Calculations on Na2Au in I4/mcm, No. 140 with r2SCAN+rVV10 yield a cell volume V (Z = 4) of 293.2 Å³. Calculations on GaAlBN3 in P3m1 with LDA yield a unit cell volume of 54.37 Å³, a number of formula units Z of 1 and a volume per atom of 9.061 Å³. Calculations on lithium antimonate in R-3, No. 148 with vdW-DF-cx yield a unit cell volume (hexagonal axes) of 351.7 Å³ and a number of formula units Z of 6. Calculations on niobium diarsenide in C2/m, No. 12 with SevenNet-l3i5+D3(BJ) (machine-learned potential) yield a unit cell volume (Z = 4) of 213.3 Å³ and a volume per atom of 17.78 Å³.